| Compound | Symmetry | System | Functional | Edge ratio ν_high/ν_low of the lowest-lying vibrational band gap predicted by an ML potential (1 for a gapless spectrum) | Zero-point vibrational energy (ZPVE) from a machine-learning interatomic potential [meV per atom] | Vibrational entropy at 298 K by a learned potential [J/(mol K)] | Average vibrational frequency of Sb from a machine-learning potential [cm-1] | MLIP-predicted per-axis RMS thermal displacement of Sb atoms at 298 K [Å] |
|---|---|---|---|---|---|---|---|---|
| BaRu2Sb2 | I4/mmm | element: Sb | a learned potential, harmonic, on a structure that the potential relaxed and DFT didn't | 1 | 27.3 | 186.5 | 153 | 0.080 |